Compound, Symmetry, Theory, Result
BiBr6HRb2, Cm, r2SCAN+rVV10, ΔE_hull 23 meV atom⁻¹; crystal binding energy relative to isolated atoms 2.74 eV/atom; ρ_calc 4.36 g/cc; ΔHf (incl. SOC) -1.164 eV/atom
Ni6Sc12Sn, Im-3, r2SCAN meta-GGA, Sc-3d N(EF) per eV per Sc atom 1.13; Ni-3d N(EF) per eV per Ni atom 0.49; Sn-5s N(EF) per eV per Sn atom 0.011; Sn-5p N(EF) per eV per Sn atom 0.28